DFT results

formula & symmetry & case & theory & longest distance from Ga to its first shell of neighbours [Å] & mean transverse strain [%] \\
\hline
Zr3GaN & Cmcm & +2% uniaxial strain along [001] & r2SCAN meta-GGA & 2.999 & -0.501 \\